| formula | symmetry | system | functional | remark | result |
|---|---|---|---|---|---|
| HfNb3O6 | R-3 | - | r2SCAN+SOC | The undoped crystal's own electrons and holes change the coefficient by 10 μV/K or more up to 10¹⁸ per cm³ at 900 K, and the second set's often at heavier doping and lower temperature too. Those values hang on the gap, and on giving electrons and holes the same relaxation time. r2SCAN usually makes a gap too narrow. HSE06 gives these bands a gap of 2.00 eV | undoped carriers of each sign (900 K) 4.1e+17 per cm³ |
| CoNi2PdAl4 | R-3m | - | r²SCAN | - | calculated band gap 0.0 eV |
| GaAl3N4 | Pm | point defect Mg_{Ga}, in the growth that favours it most | r2SCAN with HSE06 band edges | further charges may be stable | formation energy with Fermi level at valence band top (charge 0) 2.05 eV; formation energy with Fermi level at valence band top (charge -1) 3.04 eV |
| YbHCl | P4/nmm | at 300 K | r²SCAN | - | median speed (heat carriers along the best direction) 1.4 km/s; median lifetime (heat carriers along the best direction) 10 ps |
| Ag5(PO4)F2 | Amm2 | - | HSE06+SOC | - | undoped Seebeck coefficient (a, 900 K) -243 μV/K; undoped Seebeck coefficient (b, 900 K) -780 μV/K; undoped Seebeck coefficient (c, 900 K) -597 μV/K |
| Pu(TeO3)2 | P21/c | - | r²SCAN | - | energy above hull 6 meV/atom; cohesive energy 4.65 eV/atom; density 7.18 g/cm³; formation energy with spin-orbit coupling -1.896 eV/atom |
| CsV(SO4)2 | R-3 | - | r2SCAN+U | - | magnetisation 0.13 T |
| a-Ga0.74In0.16Zn0.1Ox | - | - | r2SCAN with HSE06's shift | a learned potential made the glass | refractive index at 633 nm 1.957 |
| CoAu3(NH3)6(CN)6·2H2O | P-1 | - | r2SCAN+rVV10 | - | electrons per atom (filled shells, O 2p) 5.0; band centre from the valence band top (filled shells, O 2p) -4.71 eV; electrons per atom (filled shells, N 2p) 3.9; band centre from the valence band top (filled shells, N 2p) -4.94 eV; electrons per atom (filled shells, H 1s) 0.4; band centre from the valence band top (filled shells, H 1s) -7.52 eV |
| Se4Br2 | C2 | - | r2SCAN+rVV10 | - | bulk modulus 13 GPa |
| NaICl2 | P63/mmc | - | HSE | - | volume 33 Å³/atom |
| KCrSe2 | R-3m | - | r²SCAN | - | Curie temperature 117 K; mean field temperature 297 K; Curie Weiss temperature 297 K; magnon bandwidth 77 meV |
| LiTiVO4 | P43 | - | r2SCAN+U | - | bulk modulus 130 GPa |
| MoPd | Pmma | - | r²SCAN | - | absorption of a small sphere in water (400 to 700 nm) 8.9 μm²/μm³; absorption of a small sphere in water (700 to 1350 nm) 3.1 μm²/μm³ |
| Li14Mn2O9 | P-3 | +3% biaxial strain in the (0001) plane, other dimensions held | HSE | - | mean distance to the nearest neighbour 1.927 Å; shortest distance from O to its first shell of neighbours 1.894 Å; longest distance from O to its first shell of neighbours 2.216 Å |
| Au3SnP7 | P2_1/m | - | r²SCAN | - | bulk over shear modulus 1.86; longitudinal sound speed 4.74 km/s; transverse sound speed 2.65 km/s; mean sound speed 2.95 km/s; Debye temperature 327 K; minimum lattice thermal conductivity 0.77 W/(m K) |